Calculated properties

Ni4Pt7 [P-1] / r2SCAN / single-crystal elastic constant C11: 356 GPa / single-crystal elastic constant C12: 173 GPa / single-crystal elastic constant C13: 162 GPa / single-crystal elastic constant C22: 349 GPa / single-crystal elastic constant C23: 171 GPa / single-crystal elastic constant C33: 339 GPa
YScBr6 [C2] / r²SCAN+rVV10 / me* (13° from [101]): 2.0 m₀ / conduction-band effective mass along b: 2.1 m₀ / me* (15° from [10−1]): 3.5 m₀
Ti3VC2Sb2 [P3m1] / r2SCAN / electron occupation of the 5s subshell per antimony atom: 1.6 / band center ε_5s − EF of occupied Sb states: -10.11 eV / electron occupation of the 5p subshell per antimony atom: 3.5 / band center ε_5p − EF of occupied Sb states: -3.92 eV
Bi3Te4O10Cl5 [C2/m] / r²SCAN+rVV10 / ratio of bulk modulus to shear modulus: 2.30 / longitudinal sound velocity vL: 3.61 km/s / vt: 1.89 km/s / Debye sound velocity vD: 2.11 km/s / characteristic Debye temperature Θ: 238 K / minimum phonon thermal conductivity: 0.59 W/(m·K)
La3MgBi5 [P6_3/mcm] / r²SCAN+rVV10 / magnetic moment: 0.00 μ_B/atom
Sr2MnOS3 [P1] / r2SCAN / maximum local moment m_max: 4.18 μ_B / μ_0M_s: 0.00 T / energy of the lowest non-ferromagnetic order relative to the ferromagnetic state: -142 meV per magnetic atom
Cr6AlSi [Pm-3] / r2SCAN / average volume per atom: 12.4 A^3/atom
(103)-oriented defect chalcopyrite ZnIn2Te4 surface, half a layer of In termination above Te / r²SCAN+rVV10 / average surface energy: 0.57 J m⁻² / mean tensile surface stress averaged over in-plane directions: 0.2 N/m
P21/m ZrSe3(001) on P63/mmc CuScO2(11-20) / r²SCAN+rVV10 / work of separation W_sep: 0.46 J m⁻² / shortest film–substrate distance: 2.93 Å / potential step due to the interface dipole: 0.39 eV
ScZr8 [P6/mmm] / r²SCAN+SOC / average volume per atom: 23.1 A^3/atom
Pt2TeSe3 [C2/m] / r²SCAN and r²SCAN+rVV10 / maximum polar LO phonon wavenumber: 221 cm^-1
Mn2Ru4SbAs [P4/mmm] / PBEsol+DMFT / theoretical band gap Eg: 0.00 eV
NbVP [Pnma] / r2SCAN / EFG tensor eigenvalue Vzz for Nb: -2.04 ×10²¹ V/m² / asymmetry parameter of the electric field gradient at Nb: 0.70 / Nb NQCC (absolute value): 15.8 MHz / maximum niobium nuclear quadrupole resonance (NQR) frequency: 2.52 MHz / EFG tensor eigenvalue Vzz for V: -2.01 ×10²¹ V/m² / asymmetry parameter of the electric field gradient at V: 0.52
Cr2VSe4 [C2/m] / HSE06 / ε_inf: 10.1 / optical refractive index: 3.18 / optical anisotropy Δn: 0.243 / reflectance in the transparent region below the gap: 0.272 / electronic contribution to the polarizability: 24.7 Å³ per formula unit
WV2C3 [Cm] / HSE12 / theoretical band gap Eg: 0.00 eV
NiCuAl [Cmcm] / r2SCAN / interband contribution to ε2 at 3 eV: 8.9 / interband contribution to ε2 at 5 eV: 10
PdCuAg4 [C2/m] / r2SCAN / average volume per atom: 15.9 A^3/atom
Cu3Sn(100) (Pmmn)/FeSe2(010) (Pnnm) / r²SCAN+rVV10 / shortest film–substrate distance: 2.32 Å / potential step due to the interface dipole: -0.24 eV
In2Ga3As2Bi3 [Imm2], (001) biaxial strain, ε = -0.75% / LDA / mean density of states in a window of roughly ±0.2 eV centred on EF: 0.107 states/eV per atom
LiY3Rh2 [P-3m1] / r2SCAN / L*: 74 / a*: 4 / CIELAB b*: 10 / C*: 11
P6/mmm NbAu2(10-10) on Fm-3m CaTe(100) / r²SCAN+rVV10 (remark: this method failed a lab check: work of separation) / work of separation W_sep: 1.87 J m⁻²
Ti5Se4(100) (I4/m)/ZrO2(100) (Pca2_1) / r²SCAN+rVV10 (remark: this method failed a lab check: work of separation) / work of separation W_sep: 1.00 J m⁻²
(013)-oriented NbV3C2 surface [Imma] / r2SCAN / E_surf: 2.93 J m⁻²
Cs2Ba2NpO6 [C2/m] / r2SCAN / theoretical minimum vertical gap between the valence and conduction bands: 2.25 eV / theoretical electronic band gap Eg with SOC included: 1.90 eV
MgPtGe [Pnma] / r2SCAN / ρλ product along the least favorable axis: 20.7 ×10⁻¹⁶ Ω m²
Ba2MgUTe5 [Cmc21] / r²SCAN+rVV10 / U spin moment magnitude (with SOC): 2.02 μ_B
CaLa2SnO6 [R-3] / HSE06 / theoretical band gap Eg: 5.79 eV
CuSeO4 [P2_1/m] / r²SCAN shifted to the HSE06 gap / principal refractive index at 589 nm (44° from a): 1.90 / nb(589 nm): 1.95 / n(589 nm) at 23° from c: 2.00
CaZnGaAl2 [I4mm] / r2SCAN / single-crystal elastic constant C11: 140 GPa / single-crystal elastic constant C12: 33.4 GPa / single-crystal elastic constant C13: 30.2 GPa / single-crystal elastic constant C33: 164 GPa / single-crystal elastic constant C44: 62.9 GPa / single-crystal elastic constant C66: 48.1 GPa
La6AsTe5 [C2/m] / r²SCAN+rVV10 / unscreened plasma frequency: 3.44 eV / Fermi velocity vF (rms): 5.21 ×10⁵ m/s / ρ·λ: 22.5 ×10⁻¹⁶ Ω m² / minimum plasma energy ħω_p: 3.18 eV / ħω_p (max): 3.62 eV / best-axis ρλ: 20.7 ×10⁻¹⁶ Ω m²
CdRhNpO6 [P-31c] / r2SCAN / energy above the hull (EAH): 77 meV/atom / cohesive energy: 5.00 eV/atom / density: 7.74 g/cm^3 / DFT+SOC formation energy: -1.926 eV/atom
TlCdBr2F [P2_1/m] / r²SCAN+rVV10 / EFG tensor eigenvalue Vzz for Tl: 5.90 ×10²¹ V/m² / asymmetry parameter of the electric field gradient at Tl: 0.48 / EFG tensor eigenvalue Vzz for Cd: 2.30 ×10²¹ V/m² / asymmetry parameter of the electric field gradient at Cd: 0.36 / EFG tensor eigenvalue Vzz for F: 4.07 ×10²¹ V/m² / asymmetry parameter of the electric field gradient at F: 0.06